Calculated properties

Ga2TeSe [P-3m1], P-3m1 order with 0% unlike pairs by LDA -> ΔE relative to the P63mc configuration 0.075 meV/atom